cubic Hf-Au-Al compound Hf3Au2Al (Fd-3m, no. 227) by r2SCAN -> volume of the unit cell 1834 Å³, number of atoms in the cell 96, volume per atom 19.10 Å³
Ba3ZrO5 (P4/mmm) by PBE -> unit cell volume (9 atoms) 166.0 Å³, volume per atom 18.45 Å³
tetragonal Sr-Ca-Ag compound SrCaAg2 (P4/mmm, no. 123) by r2SCAN -> unit-cell volume 109.0 Å³, number of formula units Z 1
rhombohedral Gd-Mn-Ni-Cu compound GdMnNi3Cu (R3m, no. 160) by r2SCAN -> cell volume V (hexagonal axes) 251.8 Å³, number of atoms in the cell 18, volume per atom 13.99 Å³
trigonal S3SeTe2Zr3 (P31m, no. 157) by rev-vdW-DF2 -> unit cell volume 233.0 Å³, number of atoms in the cell 9
orthorhombic yttrium nickel germanide YNiGe3 (Cmmm, no. 65) by r²SCAN+rVV10 -> cell volume V (Z = 4) 353.6 Å³
tetragonal EuGeLi2S4 (I-42m, no. 121) by RPBE -> cell volume V (Z = 2) 349.8 Å³
monoclinic P3Se2TeY6 (C2/m, no. 12) by r2SCAN -> unit cell volume 583.6 Å³, number of atoms in the cell 24
B2 YIr (Pm-3m) by r2SCAN -> conventional cell volume (Z = 1) 39.90 Å³, volume per atom 19.95 Å³
Li2BaSi2 (I4/mmm) by PBE -> unit-cell volume (Z = 2) 222.3 Å³, volume per atom 22.23 Å³
orthorhombic W-Ru-Ti compound WRu6Ti5 (Cmmm, no. 65) by r²SCAN+D3(BJ) -> cell volume V (Z = 2) 342.3 Å³
monoclinic barium cobalt chromium fluoride BaCoCrF7 (C2/c, no. 15) by PBE+U -> conventional cell volume (Z = 4) 572.8 Å³